DFT results

| crystal | space group | system | functional | remark | result |
|---|---|---|---|---|---|
| tetragonal CrNbO₆Y | P4/nmm | - | r²SCAN+U | - | E_f -2.73 eV/atom |
| triclinic CuMgO₇P₂ | P1̄ | calculated at 300 K | r²SCAN | - | wavenumber below which modes carry 50% of the heat in a polycrystal with 100 nm grains 95 cm-1; wavenumber below which modes carry 90% of the heat in a polycrystal with 100 nm grains 274 cm-1 |
| tetragonal BeCN₂ | I4̄2d | Al replacing Be, host decomposition products as atomic reservoirs | r²SCAN with HSE06 band edges | - | formation energy (EF = Eg/2) 1.59 eV |
| triclinic Co₃MgO₁₃P₃ | P1̄ | - | r²SCAN+U | - | nearest-neighbour P–O distance 1.50 Å; nearest-neighbour Co–O distance 1.80 Å; nearest-neighbour Mg–O distance 2.02 Å |
| rhombohedral Li₃Pa₃Se₈ | R3̄m | - | r²SCAN+rVV10 | - | average Bader charge of Li 0.90 e; average Bader charge of Pa 2.15 e; average Bader charge of Se -1.14 e |
| orthorhombic GaLa₂Ni₃ | Fmmm | - | r²SCAN | - | main component Vzz of the EFG tensor at Ga 7.21 ×10²¹ V/m²; η of the EFG at Ga 0.15; Ga quadrupolar coupling magnitude 29.8 MHz; highest-frequency Ga NQR line 15.0 MHz |
| cubic SnV₃ (111) surface | Pm3̄n | top layer a half-occupied layer of Sn, then 3 V | r²SCAN | - | outward relaxation of surface Sn atoms relative to the slab center -0.04 Å |
| orthorhombic CaCuZn₄ | Pmma | - | r²SCAN | - | intraband plasma frequency 5.59 eV; vF,rms 7.43 ×10⁵ m/s; ρ·λ 12.7 ×10⁻¹⁶ Ω m²; plasma frequency along the direction where it is lowest 3.88 eV; ħω_p (max) 6.62 eV; product of resistivity and electron mean free path along the most favourable axis 8.93 ×10⁻¹⁶ Ω m² |
| orthorhombic CN₃Ti₄ | Pmmm | cell parameters taken from Zr₄CN₃ | PBEsol | - | N(E) within ~0.2 eV of EF 0.536 states/eV per atom |
| Er2Pt9Ga3 | C2/c | (11-2) surface | r²SCAN | - | surface energy σ 1.69 J/m^2 |
| glassy Y₂O₃ | - | Pd replacing Y, mean of the individual site values | HSE06 | this method failed its lab check; a learned potential made the glass | (+/0) thermodynamic transition level above the valence band edge 1.60 eV; (+/0) thermodynamic transition level below the conduction band edge 3.59 eV; (0/-) thermodynamic transition level above the valence band edge 1.65 eV; (0/-) thermodynamic transition level below the conduction band edge 3.55 eV; (-/2-) thermodynamic transition level above the valence band edge 3.26 eV; (-/2-) thermodynamic transition level below the conduction band edge 1.94 eV |
| AuPd on a HfO₂ substrate | - | - | r²SCAN | a learned potential made the glass; this method failed a lab check: effective work function on HfO₂ | effective workfunction Φ_eff 5.08 eV |
| Cs3Pr2TbTe6 | C2/m | - | HSE06 | 4f levels left out | theoretical direct band gap 2.43 eV; theoretical Eg (with SOC) 1.60 eV; theoretical minimum direct band gap with spin-orbit coupling 2.31 eV |
| triclinic GeS₃Tl₂ | P1̄ | - | r²SCAN+SOC | - | undoped Seebeck coefficient α at 900 K (scattering rate ∝ DOS) -319 μV/K |
| MnUF6·3H2O | C2/c | - | r²SCAN+U | - | elastic constant C46 -3.0 GPa |
| rhombohedral Cl₃Cs₈FI₄ | R3̄m | - | r²SCAN+rVV10 | - | main component Vzz of the EFG tensor at Cl 0.68 ×10²¹ V/m²; η of the EFG at Cl 1; Cl quadrupolar coupling magnitude 1.34 MHz; highest-frequency Cl NQR line 0.773 MHz; main component Vzz of the EFG tensor at F -0.26 ×10²¹ V/m²; η of the EFG at F 0.00 |